Computed values

PtCuAl3 (P3m1), (11-20) surface, 6.3 Å film by r2SCAN → surface energy 1.36 J/m²